DFT results

| Compound | Symmetry | Case | Method | Remark | Result |
|---|---|---|---|---|---|
| ZnNaK₂F₆ | Fm3̄m | (110) face, 5.9-Å-thick slab | HSE06 | - | calculated band-gap energy 0.0 eV |
| AlGa₄Co | I4/mcm | - | r²SCAN | - | theoretical density 6.58 g/cm3; E_compound − E_competing phases 36 meV/atom; cohesive energy per atom 3.42 eV per atom; DOS at the Fermi level 0.38 per eV per atom |
| ZnMg₅ | Amm2 | - | r²SCAN | - | DOS at the Fermi level 0.33 per eV per atom |
| ZnCd₂MgSb₄ | Pc | - | HSE06 | - | calculated band-gap energy 0.7 eV |
| Ni₁₆Nb₆Si₇ G phase | - | - | r²SCAN | - | Vzz(Nb) 5.14 ×10²¹ V/m²; ηQ(Nb) 0.00; magnitude of e²qQ/h at the Nb site 39.8 MHz; max. NQR freq. (Nb) 6.63 MHz |
| Au8Si | I4/mmm | - | r²SCAN | - | imaginary dielectric function ε2 (interband only) at 3 eV 8.6; imaginary dielectric function ε2 (interband only) at 5 eV 5.2 |
| PbSb2O6-type CaSb₂O₆ | - | Sb_Ca, at the chemical potential limit most favorable to the defect | r²SCAN with HSE06 band edges | - | ΔHf (EF = E_VBM + Eg/2) -0.08 eV |
| C2/m Hf2Te(100) on I4/mmm Pr2O2Te(103) | - | - | r²SCAN+rVV10 with HSE06 band edges | this method failed a lab check: a barrier's change between two metals on one substrate; 4f levels left out | electron barrier height 0.65 eV; hole barrier height 1.60 eV |
| Cu₃O₂H₂F₄ | P2₁/c | at T = 300 K | r²SCAN | - | 3rd-order/2nd-order force ratio in percent for thermal displacements with classical statistics 21; four-phonon scattering as a percentage of all scattering of heat-carrying phonons 11; 100 × κC/(κP + κC) 15 |
| cubic YOF | F4̄3m | electrons as charge carriers | r²SCAN+SOC | - | largest ratio of power factor to scattering time at 300 K 17 ×10¹⁰ W/(m K² s); largest ratio of power factor to scattering time at 600 K 42 ×10¹⁰ W/(m K² s); largest ratio of power factor to scattering time at 900 K 59 ×10¹⁰ W/(m K² s) |
| Sr3Au4In4 | Immm | - | r²SCAN | - | DOS at the Fermi level (SOC included) 0.39 per eV per atom |
| AgSm₃SiS₇ | P6₃ | at T = 600 K | r²SCAN | - | phononic part of the thermal conductivity for heat flow along the crystallographic a axis 0.86 W m-1 K-1; b-axis lattice thermal conductivity 0.86 W m-1 K-1; lattice thermal conductivity along the c axis 1.8 W m-1 K-1 |
| Cr₃MnCu₂Se₈ | R3̄m | at T = 600 K | r²SCAN | - | 50% thermal conductivity accumulation frequency at 100 nm grain size 57 cm^-1; 90% thermal conductivity accumulation frequency at 100 nm grain size 122 cm^-1 |
| WZn₃N₄ | I4̄2m | at T = 300 K | r²SCAN | - | median phonon MFP for thermal transport 180 nm; thermal-conductivity-weighted median phonon group velocity 2.9 km/s; thermal-conductivity-weighted median phonon lifetime 47 ps |
| Na2MgGeO4 | Pc | - | r²SCAN | - | bulk modulus K 74 GPa |
| Mg2Zn4SeTe5 | P3m1 | - | PET-OMAD-S (machine-learned potential) | without LO-TO splitting | highest Γ-point phonon frequency 292 cm^-1 |
| CaAg2CrF8 | P2/m | - | r²SCAN+U | - | Vzz(Ag) -9.10 ×10²¹ V/m²; ηQ(Ag) 0.40; Vzz(Ca) 4.69 ×10²¹ V/m²; ηQ(Ca) 0.09; magnitude of e²qQ/h at the Ca site 4.62 MHz; max. NQR freq. (Ca) 0.990 MHz |
| Al₃PtSr₂ | P6₃/mmc | - | r²SCAN | - | average Sr Bader charge 1.24 e; average Pt Bader charge -3.35 e; average Al Bader charge 0.29 e |
| Ni₂CaAs₂ | I4/mmm | - | r²SCAN | - | real part of the dielectric function at 633 nm 0.69; imaginary dielectric function ε2(633 nm) 15 |
| BiHgAgF₆ | P3 | - | PBEsol | - | total (electronic + ionic) dielectric constant 25 |
| PtKRbS₂ | Imm2 | - | HSE06 | - | calculated smallest direct gap 3.09 eV; calculated band-gap energy (incl. SOC) 2.42 eV; calculated lowest direct energy gap with spin–orbit effects 3.01 eV |
| PdNiSr₂As₄ | Amm2 | - | r²SCAN | - | heat of formation -0.8 eV per atom |
| GaYGe | P3m1 | - | r²SCAN | - | nearest-neighbour Ga–Ge distance 2.49 angstrom; nearest-neighbour Y–Ga distance 2.94 angstrom |
| FeZnO₃ | P1̄ | - | r²SCAN+U | - | me* (DOS) 8.2 m_0; Nc at 300 K 5.9e+20 cm⁻³; energy distance to the next-lowest conduction band with the same spin orientation 1.24 eV; mh 4.1 m_0; hole DOS effective mass 5.4 m_0; 300 K effective density of valence-band states NV 3.1e+20 cm⁻³ |